Formula; Symmetry; Method; Remark; Bulk over shear modulus; Longitudinal sound speed [km/s]; Transverse sound speed [km/s]; Mean sound speed [km/s]; Debye temperature [K]; Minimum lattice thermal conductivity [W/(m K)]
Cu₄MgSi₂; R-3m, #166; DFT (r2SCAN); metallic, and in good metals electrons carry most of the heat; 2.73; 5.15; 2.56; 2.87; 356; 0.99
Ga₂Cu₃Y₂; C2/m, #12; DFT (r2SCAN); metallic, and in good metals electrons carry most of the heat; 2.15; 4.66; 2.50; 2.79; 318; 0.79
monoclinic Ni₃Ta; -; DFT (r2SCAN); metallic, and in good metals electrons carry most of the heat; 2.51; 5.50; 2.80; 3.14; 408; 1.2
Ir₂Ca₂Si₂B; C2/m, #12; DFT (r2SCAN); metallic, and in good metals electrons carry most of the heat; 1.68; 5.08; 2.93; 3.25; 371; 0.90
Bi₂GdO₄Br; P4/mmm, #123; DFT (r2SCAN); -; 1.83; 3.86; 2.17; 2.42; 276; 0.67
SrRhSb2; Cmcm; r2SCAN+rVV10; metallic, and in good metals electrons carry most of the heat; 2.98; 3.85; 1.85; 2.08; 210; 0.48
Ca3Pd4Al4; Immm; DFT (r2SCAN); metallic, and in good metals electrons carry most of the heat; 2.67; 5.01; 2.50; 2.81; 311; 0.77
ScY₄La; C2/m, #12; DFT (r2SCAN); metallic, and in good metals electrons carry most of the heat; 1.83; 3.69; 2.07; 2.30; 214; 0.43
Au₆Cu₅Mg; Immm, #71; DFT (r2SCAN); metallic, and in good metals electrons carry most of the heat; 5.43; 3.56; 1.37; 1.55; 188; 0.58
Ru₆Ta₂C; Fm-3m, #225; DFT (r2SCAN); metallic, and in good metals electrons carry most of the heat; 1.86; 6.32; 3.54; 3.94; 492; 1.3
barium fluorogermanate; Fm-3m, #225; DFT (r2SCAN); -; 2.93; 4.59; 2.22; 2.50; 269; 0.66
Y6SnSb2Te3; C2/m; r2SCAN+rVV10; metallic, and in good metals electrons carry most of the heat; 1.64; 4.39; 2.55; 2.83; 272; 0.55
Sn₂TlBr₅; I4/mcm, #140; r2SCAN+rVV10; -; 1.70; 2.43; 1.40; 1.55; 148; 0.30
InNi₉Ge₂; P4/mmm, #123; DFT (r2SCAN); metallic, and in good metals electrons carry most of the heat; 2.28; 5.76; 3.03; 3.39; 447; 1.3
Au₂VTa₂; I4/mmm, #139; DFT (r2SCAN); metallic, and in good metals electrons carry most of the heat; 3.75; 4.17; 1.85; 2.08; 243; 0.67
Pd₉V₂Sb; P4/mmm, #123; DFT (r2SCAN); metallic, and in good metals electrons carry most of the heat; 2.45; 4.96; 2.55; 2.86; 344; 0.91